## KIF$_{2}$ (P6$_{3}$/mmc, hexagonal), +3% (10$\bar{1}$0) biaxial strain
LDA+SOC results
remark: without LO-TO splitting
highest Γ-point phonon frequency: 470 cm-1